Calculated properties

| crystal | symmetry | theory | result |
|---|---|---|---|
| gallium orthoniobate (GaNbO4) | C2/m | LDA | unit cell volume 295.1 Å³; number of formula units Z 4 |
| ZrSiGe2 | P3m1 | PET-OMAD-S (machine-learned potential) | unit cell volume (Z = 1) 95.40 Å³; volume per atom 23.85 Å³ |
| Ta3NbZn12 | P-6m2 | r²SCAN | unit cell volume 247.8 Å³; number of atoms in the cell 16 |
| NbCoCuAl | P4mm | PBE | unit cell volume (4 atoms) 54.06 Å³ |
| α-niobium subcarbide | Pnma | r²SCAN | unit cell volume 169.0 Å³; number of atoms in the cell 12 |
| MnGa2O2F4 | P42/mnm | r²SCAN | unit cell volume 200.2 Å³; number of atoms in the cell 18 |
| HfVCo | Imma | r²SCAN | unit cell volume (Z = 4) 175.0 Å³; volume per atom 14.58 Å³ |
| Mn2TiTcO6 | R-3 | r²SCAN+U | unit cell volume (hexagonal axes) 667.2 Å³; number of atoms in the cell 60; volume per atom 11.12 Å³ |